compound	space group	method	remark	result
hexagonal YPdAl	P-62m	TM	-	volume of the conventional unit cell (Z = 3) 175.9 Å³; volume per atom 19.54 Å³
HfSn2	Cmcm	r2SCAN	-	unit-cell volume 272.8 Å³; number of atoms in the cell 12
KGeP	P63mc	PBEsol	-	conventional cell volume 147.8 Å³; number of formula units Z 2
Co2AgSn	P4/mmm	LDA	-	unit cell volume 53.97 Å³; number of atoms in the cell 4
HfVO4	Pc	PET-OMat-S (machine-learned potential)	-	conventional cell volume (12 atoms) 130.9 Å³
WSnS4	Pmma	LDA	doubtful: it relaxed to a cell whose proportions differ from the given one's by over 8%	cell volume 228.5 Å³; number of formula units Z 2
Zn2GeHfO6	R3	PET-OMat-S+D3(BJ) (machine-learned potential)	-	cell volume (hexagonal axes, Z = 3) 325.3 Å³; volume per atom 10.84 Å³
Cd3Zn2S4Se	R3m	HSE06	-	unit cell volume (hexagonal axes, 30 atoms) 715.4 Å³
Na5CuO2Te	P4/mmm	PET-MAD-S 1.6 (machine-learned potential)	-	unit cell volume 182.0 Å³; number of atoms in the cell 9; volume per atom 20.22 Å³
ordered Cd0.8Zn0.2Se	I-4	Stillinger-Weber (force field)	-	unit cell volume (20 atoms) 532.8 Å³
ZnGa2GeN4	Pmc21	r2SCAN	-	volume of the unit cell 363.2 Å³; number of formula units Z 4
In3GaAl2Sb5P	Cm	PET-MAD-S 1.6 (machine-learned potential)	-	cell volume 728.2 Å³; number of formula units Z 2